Simulation summary

Within r2SCAN+rVV10, Bi4HfSc3 (Cmmm) (remark: metallic, and in good metals electrons carry most of the heat) is found to have a bulk over shear modulus of 1.77, a longitudinal sound speed of 3.75 km/s, a transverse sound speed of 2.12 km/s, a mean sound speed of 2.36 km/s, a Debye temperature of 236 K and a minimum lattice thermal conductivity of 0.50 W/(m K).
Within DFT (r2SCAN), SnSrLi2S4 (I-42m) is found to have a bulk over shear modulus of 1.89, a longitudinal sound speed of 4.67 km/s, a transverse sound speed of 2.60 km/s, a mean sound speed of 2.90 km/s, a Debye temperature of 306 K and a minimum lattice thermal conductivity of 0.69 W/(m K).
Fe4GdB (P6/mmm) was studied in DFT (r2SCAN) (remark: metallic, and in good metals electrons carry most of the heat), where its bulk over shear modulus equals 1.71, its longitudinal sound speed equals 5.62 km/s, its transverse sound speed equals 3.22 km/s, its mean sound speed equals 3.58 km/s, its Debye temperature equals 451 K and its minimum lattice thermal conductivity equals 1.2 W/(m K).
Within DFT (r2SCAN), LaMgZn2Si2 (P-3m1) (remark: metallic, and in good metals electrons carry most of the heat) is found to have a bulk over shear modulus of 2.08, a longitudinal sound speed of 5.02 km/s, a transverse sound speed of 2.72 km/s, a mean sound speed of 3.03 km/s, a Debye temperature of 338 K and a minimum lattice thermal conductivity of 0.81 W/(m K).